{"compound": "LaCeCl6", "space_group": "P-6, No. 174", "method": "rSCAN", "remark": "another spin order may be lower", "total spin moment per formula unit [μB]": 1.00}
{"compound": "LiPtSi4", "space_group": "I4/mcm, No. 140", "method": "r2SCAN", "total spin moment per formula unit [μB]": 0.00}
{"compound": "O3-sodium cobalt oxide", "space_group": "R-3m, No. 166", "method": "HSE06", "total spin moment per formula unit [μB]": 0.00}
{"compound": "CuInTe2", "space_group": "I-42d", "method": "r²SCAN+rVV10", "total spin moment per formula unit [μB]": 0.00}